Compound  Symmetry  System  Functional  Remark  Result  lab value
hexagonal ZrRuGa  P$\bar{6}$2m  -  DFT (r2SCAN)  -  Re(ε) at 633 nm 11; ε″(633 nm) 16  -
orthorhombic TaV$_5$CrGa  Pmm2  -  DFT (PBEsol)  -  isotropic aggregate V$_P$ 5.998 km/s; speed of sound (shear waves, polycrystal) 3.084 km/s; Debye temperature from elastic constants 432.0 K  -
rhombohedral CdGa$_4$As$_4$S  R3m  holes in the valence band  HSE06 + SOC  -  maximum PF/τ at room temperature with a Seebeck coefficient of at least 100 μV/K in magnitude 2.3 ×10¹⁰ W/(m K² s); maximum PF/τ at 600 K with a Seebeck coefficient of at least 100 μV/K in magnitude 8.7 ×10¹⁰ W/(m K² s)  -
SnSbF5  Cc  -  DFT (r2SCAN)  signs depend on the cell's orientation  piezoelectric constant e$_{31}$ 1.21 C/m²; piezoelectric constant e$_{32}$ -0.39 C/m²; piezoelectric constant e$_{33}$ 0.02 C/m²; piezoelectric constant e$_{35}$ 0.96 C/m²  -
HfZrSnS6  R3  at 2 GPa  rVV10  -  lowest optical-branch frequency at the BZ center (negative for an imaginary mode) 44.48 1/cm  -
tetragonal BaS$_3$  P$\bar{4}$2$_1$m  -  r²SCAN+rVV10  -  theoretical density 3.95 g/cm³; ΔE vs. competing phases -53 meV atom⁻¹; energy of cohesion 4.19 eV per atom  density = 3.94 g/cm³
cubic ZrFe$_2$Ga  Fm$\bar{3}$m  on the lattice of TiFe2Ga  MS2  -  net spin moment 0.16 μ_B/atom  -
hexagonal NaSnP  P6$_3$mc  -  r²SCAN+rVV10 shifted to the HSE06 gap  -  static refractive index n(0) 3.07; clamped-ion dielectric permittivity ε(∞) 9.39; real refractive index (589 nm) 3.75; zero-frequency electronic birefringence Δn(0) 0.345; optical anisotropy Δn (589 nm) 0.392; direct optical absorption onset E$_{onset}$ at 1 μm⁻¹ 1.93 eV  -
tetragonal ZrTi$_4$In$_3$  P4/mmm  -  DFT (r2SCAN)  -  4d orbital population per Zr atom (occupied states) 3.2; centroid of the occupied Zr 4d PDOS (E$_F$ = 0) -1.39 eV; 3d orbital population per Ti atom (occupied states) 2.9; centroid of the occupied Ti 3d PDOS (E$_F$ = 0) -1.26 eV; 5s orbital population per In atom (occupied states) 1.1; centroid of the occupied In 5s PDOS (E$_F$ = 0) -6.19 eV  -
cubic KCaCoH$_6$  F$\bar{4}$3m  -  hybrid DFT (HSE06)  -  calculated energy gap 4.37 eV  -
rhombohedral Sb$_4$As$_3$  R$\bar{3}$m  -  r²SCAN+rVV10  -  mean Bader atomic volume of antimony 27.8 Å^3; mean Bader atomic volume of arsenic 25.2 Å^3  -
tetragonal Be$_2$SnGeP$_4$  I$\bar{4}$  oxygen-on-phosphorus substitution  r²SCAN with HSE06 band edges  -  zero-phonon line for electron capture in charge state 0 0.92 eV; d$_{FC}$ (electron capture, initial charge state 0) 0.55 eV; avg. phonon energy (e⁻ capture at q = 0) 27 meV; lower-bound Huang-Rhys factor for capture of an electron by the defect with charge 0 20.2; classical energy barrier to non-radiative electron capture by the defect in charge state 0 0.06 eV  -
orthorhombic CrFeP  Pnma  -  DFT (r2SCAN)  -  linear thermal expansion coefficient α$_a$ at room temperature 10.1 10⁻⁶/K; coefficient of linear thermal expansion (CLTE) parallel to b at room temperature 7.9 10⁻⁶/K; c-axis CTE at room temperature 9.0 10⁻⁶/K  -
monoclinic NaCuHfS$_3$  P2$_1$/m  -  DFT (r2SCAN)  -  E$_{coh}$ (SOC) 4.70 eV per atom  -
orthorhombic CsK$_2$HgBr$_5$  Immm  -  r²SCAN+rVV10 shifted to the HSE06 gap  -  static refractive index n(0) 1.82; clamped-ion dielectric permittivity ε(∞) 3.32; real refractive index (589 nm) 1.90; zero-frequency electronic birefringence Δn(0) 0.064; optical anisotropy Δn (589 nm) 0.076; direct optical absorption onset E$_{onset}$ at 1 μm⁻¹ 3.00 eV  -
ReMn3Al5Si3  P4mm  gap: HSE06, wavelength: 365, period: 100, width: 30, height: 150  r²SCAN, with independent particles  -  real part of the film's complex refractive index at 365 nm 4.35; film k at 365 nm 2.15  -